Calculated properties

BeSe(100) grown on CaO(100) by r2SCAN+rVV10 with HSE06 band edges → valence band offset of the film with respect to the substrate 2.03 eV, conduction band offset of the film with respect to the substrate 0.0584 eV
Pna21 BiInO3(110) on Fm-3m CaSe(100) by r2SCAN+rVV10 with HSE06 band edges → valence band offset of the film with respect to the substrate -1.19 eV
Bi2GeO5(100) grown on As2Te3(001) by r2SCAN+rVV10 with HSE06 band edges → valence band offset of the film with respect to the substrate -2.33 eV, conduction band offset of the film with respect to the substrate 0.540 eV
BP(111)B grown on InGaN2(010) [wurtzite (10-10)] by r2SCAN+rVV10 with HSE06 band edges → valence band offset of the film with respect to the substrate 0.70 eV, conduction band offset of the film with respect to the substrate 1.05 eV
cubic ZnS(110) grown on BeSe(110) by r2SCAN+rVV10 with HSE06 band edges → valence band offset of the film with respect to the substrate -0.54 eV
F-43m CdTe(110) on Fm-3m Na2Se(110) by r2SCAN+rVV10 with HSE06 band edges → valence band offset of the film with respect to the substrate 1.16 eV, conduction band offset of the film with respect to the substrate -0.49 eV
CuBr(100) grown on Ga2AsP(001) [zincblende (100)], fit 4 by r2SCAN+rVV10 with HSE06 band edges (remark: not checked against measurements) → valence band offset of the film with respect to the substrate 0.05 eV, conduction band offset of the film with respect to the substrate 0.48 eV
TiO2(110) [P42/mnm] grown on InAs(110) by r2SCAN+rVV10 with HSE06 band edges → valence band offset of the film with respect to the substrate -1.87 eV, conduction band offset of the film with respect to the substrate 1.22 eV
Cm ScAl3N4(010) [wurtzite (11-20)] on R-3m Ba3V2O8(0001) by r2SCAN+rVV10 with HSE06 band edges → valence band offset of the film with respect to the substrate 1.63 eV, conduction band offset of the film with respect to the substrate 1.33 eV
Mg2Ge(111) grown on Si(111) by r2SCAN+rVV10 with HSE06 band edges → valence band offset of the film with respect to the substrate 0.231 eV, conduction band offset of the film with respect to the substrate -0.464 eV
YScO3(100) grown on GdScO3(100) by r2SCAN+rVV10 with HSE06 band edges (remark: 4f levels left out) → valence band offset of the film with respect to the substrate -0.04 eV, conduction band offset of the film with respect to the substrate -0.02 eV
Ca3BN3(110) grown on ZnSiN2(010) by r2SCAN+rVV10 with HSE06 band edges → valence band offset of the film with respect to the substrate 1.07 eV, conduction band offset of the film with respect to the substrate -2.52 eV
BP(110) grown on tetragonal BaTiO3(110) by r2SCAN+rVV10 with HSE06 band edges → valence band offset of the film with respect to the substrate 2.69 eV, conduction band offset of the film with respect to the substrate 1.35 eV
tetragonal BaTiO3(110) grown on MgAl2O4(110) by r2SCAN+rVV10 with HSE06 band edges → valence band offset of the film with respect to the substrate 0.512 eV, conduction band offset of the film with respect to the substrate -3.47 eV
SiC2N4(111) grown on rhombohedral Al2O3(0001) by r2SCAN+rVV10 with HSE06 band edges → valence band offset of the film with respect to the substrate 0.416 eV, conduction band offset of the film with respect to the substrate -2.22 eV
I-42d MgGeAs2(110) on I-42d AgInS2(110), fit 3 by r2SCAN+rVV10 with HSE06 band edges (remark: this method missed its lab check) → valence band offset of the film with respect to the substrate 0.73 eV, conduction band offset of the film with respect to the substrate 0.79 eV
La2O2Se(01-11) grown on KLaO2(10-14), fit 2 by r2SCAN+rVV10 with HSE06 band edges → valence band offset of the film with respect to the substrate 1.19 eV, conduction band offset of the film with respect to the substrate -0.676 eV
AlN(10-10) grown on InGa3N4(010) [wurtzite (11-20)] by r2SCAN+rVV10 with HSE06 band edges → valence band offset of the film with respect to the substrate -0.743 eV, conduction band offset of the film with respect to the substrate 2.71 eV
F-43m InSb(100) on P-4m2 HgCdTe2(001) [zincblende (100)] by r2SCAN+rVV10 with HSE06 band edges (remark: not checked against measurements) → valence band offset of the film with respect to the substrate 0.21 eV, conduction band offset of the film with respect to the substrate -0.13 eV
AlInP2(100) [zincblende (110)] grown on LaVO4(010), fit 2 by r2SCAN+rVV10 with HSE06 band edges → valence band offset of the film with respect to the substrate 3.32 eV, conduction band offset of the film with respect to the substrate 0.388 eV
KLaS2(10-14) grown on BaSnO3(110) by r2SCAN+rVV10 with HSE06 band edges → valence band offset of the film with respect to the substrate 1.84 eV, conduction band offset of the film with respect to the substrate 2.70 eV
CuInSe2(110) grown on CuGaSe2(110) by r2SCAN+rVV10 → valence band offset of the film with respect to the substrate 0.05 eV
ScN(100) grown on hexagonal MoTe2(0001) by r2SCAN+rVV10 with HSE06 band edges → valence band offset of the film with respect to the substrate 0.904 eV, conduction band offset of the film with respect to the substrate 0.618 eV
AgInTe2(110) grown on AgGaTe2(110) by r2SCAN+rVV10 with HSE06 band edges (remark: not checked against measurements) → valence band offset of the film with respect to the substrate 0.00 eV, conduction band offset of the film with respect to the substrate -0.26 eV
orthorhombic BaTiO3(010) grown on RbAu(110), fit 3 by r2SCAN+rVV10 with HSE06 band edges → valence band offset of the film with respect to the substrate -2.91 eV, conduction band offset of the film with respect to the substrate 0.424 eV
cubic ZrO2(111) grown on AgScO2(0001) by r2SCAN+rVV10 with HSE06 band edges → valence band offset of the film with respect to the substrate -3.14 eV, conduction band offset of the film with respect to the substrate -1.67 eV
I-42d MgGeP2(101) on I-42d AgAlSe2(101), fit 4 by HSE (remark: this method missed its lab check) → valence band offset of the film with respect to the substrate -0.06 eV, conduction band offset of the film with respect to the substrate -0.29 eV
GaP(110) grown on LiZnP(110) by r2SCAN+rVV10 with HSE06 band edges → valence band offset of the film with respect to the substrate -0.44 eV, conduction band offset of the film with respect to the substrate -0.08 eV
SrS(100) grown on TaBO4(110) by r2SCAN+rVV10 with HSE06 band edges → valence band offset of the film with respect to the substrate 3.99 eV, conduction band offset of the film with respect to the substrate 2.11 eV
C2/c Ta2O5(100) on R-3m AgScO2(0001) by r2SCAN+rVV10 with HSE06 band edges → valence band offset of the film with respect to the substrate -3.94 eV, conduction band offset of the film with respect to the substrate -2.78 eV
P21/c Ba2TiO4(10-1) on Fm-3m KCl(110) by r2SCAN+rVV10 with HSE06 band edges → valence band offset of the film with respect to the substrate 1.06 eV, conduction band offset of the film with respect to the substrate 0.23 eV
SrF2(111) grown on Bi2S3(100), fit 2 by r2SCAN+rVV10 with HSE06 band edges → valence band offset of the film with respect to the substrate -3.82 eV, conduction band offset of the film with respect to the substrate 3.62 eV